First-principles data

compound	symmetry	theory	result
NiPt4Zn5	P4/mmm	r²SCAN	unit cell volume 136.5 Å³; number of formula units Z 1; volume per atom 13.65 Å³
BaPdO2	Cmcm, #63	r2SCAN+rVV10	unit cell volume 276.6 Å³; number of atoms in the cell 16
KCd2F5	Immm, #71	r²SCAN	volume of the unit cell 235.1 Å³; number of atoms in the cell 16; volume per atom 14.69 Å³
AlB2-type TaB2	P6/mmm, #191	revTPSS	unit cell volume 27.18 Å³; number of formula units Z 1